Calculated properties

At the r²SCAN level, SnMgCa₃ (No. 63) shows an Im ε_inter at ħω = 0.5 eV of 19, an Im ε_inter at ħω = 0.75 eV of 11, an Im ε_inter at ħω = 1 eV of 18, an Im ε_inter at ħω = 1.25 eV of 30, an Im ε_inter at ħω = 1.5 eV of 23 and an Im ε_inter at ħω = 2 eV of 16. According to r²SCAN, Hg₃PdCs (No. 221) has an Im ε_inter at ħω = 3 eV of 3.4 and an Im ε_inter at ħω = 5 eV of 4.1. At the r²SCAN level, Sr3PtAu (Cmmm) shows an Im ε_inter at ħω = 3 eV of 4.4 and an Im ε_inter at ħω = 5 eV of 5.1. According to r²SCAN+rVV10, Ac₄SiS₃ (No. 139) has an Im ε_inter at ħω = 3 eV of 4.1 and an Im ε_inter at ħω = 5 eV of 5.2. At the r²SCAN level, Sn₄CuNiCa₂ (No. 38) shows an Im ε_inter at ħω = 3 eV of 16 and an Im ε_inter at ħω = 5 eV of 6.6. At the r²SCAN level, La2Pd4Zn3Ga (P-4m2) shows an Im ε_inter at ħω = 0.5 eV of 96, an Im ε_inter at ħω = 0.75 eV of 55, an Im ε_inter at ħω = 1 eV of 40, an Im ε_inter at ħω = 1.25 eV of 23, an Im ε_inter at ħω = 1.5 eV of 19 and an Im ε_inter at ħω = 2 eV of 14. At the r²SCAN level, CaCu5-type Ni₅Y shows an Im ε_inter at ħω = 0.5 eV of 78, an Im ε_inter at ħω = 0.75 eV of 57, an Im ε_inter at ħω = 1 eV of 44, an Im ε_inter at ħω = 1.25 eV of 33, an Im ε_inter at ħω = 1.5 eV of 28 and an Im ε_inter at ħω = 2 eV of 22. According to r²SCAN, Zr₅SiBi₃ (No. 193) has an Im ε_inter at ħω = 0.5 eV of 65, an Im ε_inter at ħω = 0.75 eV of 46, an Im ε_inter at ħω = 1 eV of 41, an Im ε_inter at ħω = 1.25 eV of 44, an Im ε_inter at ħω = 1.5 eV of 34 and an Im ε_inter at ħω = 2 eV of 18. At the r²SCAN level, HfZrNi (Cm) shows an Im ε_inter at ħω = 3 eV of 15 and an Im ε_inter at ħω = 5 eV of 9.1. At the r²SCAN level, ZrHf₂Sc₃ (No. 11) shows an Im ε_inter at ħω = 3 eV of 15 and an Im ε_inter at ħω = 5 eV of 5.8. According to r²SCAN+rVV10, BiSnZr (No. 129) has an Im ε_inter at ħω = 0.5 eV of 21, an Im ε_inter at ħω = 0.75 eV of 20, an Im ε_inter at ħω = 1 eV of 16, an Im ε_inter at ħω = 1.25 eV of 16, an Im ε_inter at ħω = 1.5 eV of 16 and an Im ε_inter at ħω = 2 eV of 21. According to r²SCAN, InCu₂Sr₅ (No. 140) has an Im ε_inter at ħω = 0.5 eV of 57, an Im ε_inter at ħω = 0.75 eV of 35, an Im ε_inter at ħω = 1 eV of 30, an Im ε_inter at ħω = 1.25 eV of 22, an Im ε_inter at ħω = 1.5 eV of 16 and an Im ε_inter at ħω = 2 eV of 11. According to r²SCAN, PtY₂Si (No. 11) has an Im ε_inter at ħω = 0.5 eV of 26, an Im ε_inter at ħω = 0.75 eV of 24, an Im ε_inter at ħω = 1 eV of 31, an Im ε_inter at ħω = 1.25 eV of 34, an Im ε_inter at ħω = 1.5 eV of 25 and an Im ε_inter at ħω = 2 eV of 18. At the r²SCAN+rVV10 level, Bi₃Pt₄Ba₂Sb (No. 115) shows an Im ε_inter at ħω = 0.5 eV of 56, an Im ε_inter at ħω = 0.75 eV of 30, an Im ε_inter at ħω = 1 eV of 22, an Im ε_inter at ħω = 1.25 eV of 23, an Im ε_inter at ħω = 1.5 eV of 17 and an Im ε_inter at ħω = 2 eV of 13. At the r²SCAN level, WAlSi (Fdd2) shows an Im ε_inter at ħω = 3 eV of 15 and an Im ε_inter at ħω = 5 eV of 21. At the r²SCAN level, InNi₄La (No. 65) shows an Im ε_inter at ħω = 0.5 eV of 89, an Im ε_inter at ħω = 0.75 eV of 62, an Im ε_inter at ħω = 1 eV of 43, an Im ε_inter at ħω = 1.25 eV of 35, an Im ε_inter at ħω = 1.5 eV of 25 and an Im ε_inter at ħω = 2 eV of 20. At the r²SCAN level, Ta₅Hf (No. 65) shows an Im ε_inter at ħω = 3 eV of 12 and an Im ε_inter at ħω = 5 eV of 14. According to r²SCAN, La3NiSn (P63/mmc) has an Im ε_inter at ħω = 0.5 eV of 64, an Im ε_inter at ħω = 0.75 eV of 49, an Im ε_inter at ħω = 1 eV of 25, an Im ε_inter at ħω = 1.25 eV of 22, an Im ε_inter at ħω = 1.5 eV of 26 and an Im ε_inter at ħω = 2 eV of 22. According to r²SCAN, Pt₄Pd₃Hf (No. 71) has an Im ε_inter at ħω = 3 eV of 14 and an Im ε_inter at ħω = 5 eV of 8.6. According to r²SCAN, In₇AuSr₂ (No. 99) has an Im ε_inter at ħω = 0.5 eV of 39, an Im ε_inter at ħω = 0.75 eV of 32, an Im ε_inter at ħω = 1 eV of 22, an Im ε_inter at ħω = 1.25 eV of 29, an Im ε_inter at ħω = 1.5 eV of 39 and an Im ε_inter at ħω = 2 eV of 26. According to r²SCAN, SrRhGa (Pnma) has an Im ε_inter at ħω = 0.5 eV of 50, an Im ε_inter at ħω = 0.75 eV of 41, an Im ε_inter at ħω = 1 eV of 28, an Im ε_inter at ħω = 1.25 eV of 25, an Im ε_inter at ħω = 1.5 eV of 22 and an Im ε_inter at ħω = 2 eV of 17. At the r²SCAN level, Au₂BaSi₂ (No. 129) shows an Im ε_inter at ħω = 3 eV of 9.7 and an Im ε_inter at ħω = 5 eV of 6.5. At the r²SCAN level, Sc₅AsS₅ (No. 12) shows an Im ε_inter at ħω = 0.5 eV of 9.7, an Im ε_inter at ħω = 0.75 eV of 10, an Im ε_inter at ħω = 1 eV of 5.9, an Im ε_inter at ħω = 1.25 eV of 2.9, an Im ε_inter at ħω = 1.5 eV of 1.7 and an Im ε_inter at ħω = 2 eV of 1.4. According to r²SCAN, Sn₅Li₁₃ (No. 164) has an Im ε_inter at ħω = 3 eV of 16 and an Im ε_inter at ħω = 5 eV of 5.1.